First-principles data

r2SCAN predicts that kappa-Mo$_4$NiZr$_9$ has a cell volume V (Z = 2) of 565.3 Å³ and a volume per atom of 20.19 Å³. r2SCAN predicts that InLiS$_2$ in I4$_1$/amd, #141 has a cell volume V (16 atoms) of 303.7 Å³. r2SCAN predicts that Zn6S4SeTe in P3m1 has a cell volume V (Z = 1) of 257.9 Å³ and a volume per atom of 21.49 Å³. MACE-MPA-0 (machine-learned potential) predicts that Ba$_4$O$_3$S in P$\bar{4}$3m, #215 has a cell volume V of 242.5 Å³ and a number of atoms in the cell of 8.